{"compound": "Cs4Tl3InI8", "space_group": "P-3m1", "method": "PBE", "volume of the conventional unit cell [Å³]": 837.2, "number of formula units Z": 1}
{"compound": "rhombohedral Cd2Zn3S2Te3", "space_group": "R3m", "method": "PET-OMat-S (machine-learned potential)", "volume of the conventional unit cell (hexagonal axes) [Å³]": 845.3, "number of atoms in the cell": 30}
{"compound": "KNbTe2", "space_group": "P-6m2", "method": "r²SCAN+rVV10", "conventional cell volume (Z = 1) [Å³]": 111.7}
{"compound": "hexagonal MoMnZnAl9", "space_group": "P-6m2", "method": "PBE", "cell volume V (Z = 1) [Å³]": 192.7}
{"compound": "rhombohedral Rb3Sc2Cl9", "space_group": "R-3c", "method": "r²SCAN+rVV10", "volume of the conventional unit cell (hexagonal axes) [Å³]": 2292, "number of atoms in the cell": 84}
{"compound": "hexagonal FeRhGe", "space_group": "P-62m", "method": "PBEsol", "unit cell volume [Å³]": 124.3, "number of formula units Z": 3}
{"compound": "triclinic Pb2MgZn7Sn2O8", "space_group": "P1", "method": "r²SCAN+rVV10", "unit cell volume [Å³]": 310.8, "number of atoms in the cell": 20}
{"compound": "tetragonal DyCu2Ga2", "space_group": "I4/mmm", "method": "r²SCAN", "unit cell volume (10 atoms) [Å³]": 167.8}